Crystal	Symmetry	Case	Method	Result
VTe2	R3m	-	PBEsol+DMFT	Sommerfeld coefficient γ 19.263 mJ/(mol K²)
ScHf3Ir4	Pmmm	-	DFT (r2SCAN)	energy above the ground-state hull 68 meV per atom; cohesive energy of the solid 7.45 eV/atom; D(E_F) 0.66 per eV per atom; γ_bare 12.40 mJ/(mol K²); ρ 16.33 g/cm³; SOC-corrected formation energy -0.998 eV/atom
Cu3AgO4	Fmmm	-	PBEsol+DMFT	Sommerfeld coefficient γ 84.40 mJ/(mol K²)
antiperovskite Cr3GaN	No. 221	-	PET-OMAD-S (machine-learned potential)	lowest optical phonon frequency at Γ (imaginary shown as negative) 100.0 cm⁻¹; mean coefficient of linear thermal expansion at T = 300 K 5.833 ppm/°C; average Grüneisen parameter at 300 K 1.326; isobaric heat capacity at 300 K 102.95 J/(mol K); absolute entropy at 298.15 K 119.70 J/(mol K)
HfCo2RuB	P4/mmm	-	DFT (r2SCAN)	energy above the ground-state hull 117 meV per atom; cohesive energy of the solid 6.06 eV/atom; D(E_F) 0.37 per eV per atom; γ_bare 4.40 mJ/(mol K²); ρ 11.09 g/cm³; SOC-corrected formation energy -0.399 eV/atom
orthorhombic Mg2NiS4	No. 74	-	PBEsol+DMFT	Sommerfeld coefficient γ 8.036 mJ/(mol K²)
monoclinic TaV2N (001) surface	No. 12	5.6 Å thin film	PBEsol+DMFT	Sommerfeld coefficient γ 29.528 mJ/(mol K²)
ThSnN	P4/nmm	-	DFT (r2SCAN)	energy above the ground-state hull 0.0 meV per atom; cohesive energy of the solid 6.03 eV/atom; D(E_F) 0.24 per eV per atom; γ_bare 1.71 mJ/(mol K²); ρ 8.69 g/cm³; SOC-corrected formation energy -1.369 eV/atom